First-principles data

Mn$_2$PdPtTe$_8$ in #12; r2SCAN (remark: doubtful: it includes the strain energy of another functional's geometry); energy of mixing from MnPdTe4 and MnPtTe4 in the P2/m structure: 0.006 meV/atom